Calculations on Rb2AgTlI4 (space group P2/m, monoclinic) with DFT-LDA yield a cell volume (8 atoms) of 302.8 Å³.
With r2SCAN meta-GGA, we obtain for TaAl2 (space group Cmmm, orthorhombic) a cell volume (12 atoms) of 191.0 Å³ and a volume per atom of 15.91 Å³.